First-principles data

| Crystal | Space group | Theory | Result |
|---|---|---|---|
| WRhAl2 | Cmmm | GGA-PBEsol | volume of the unit cell 113.6 Å³; number of formula units Z 2 |
| Cd2Hg4Se3S3 | P1 | HSE | volume of the unit cell 330.2 Å³; number of formula units Z 1; volume per atom 27.51 Å³ |
| Sr3PBi | P-6m2 | r²SCAN | volume of the unit cell 215.6 Å³; number of atoms in the cell 5; volume per atom 43.12 Å³ |
| WMoP3As | Cm | GGA-PBEsol | volume of the unit cell (12 atoms) 179.7 Å³; volume per atom 14.97 Å³ |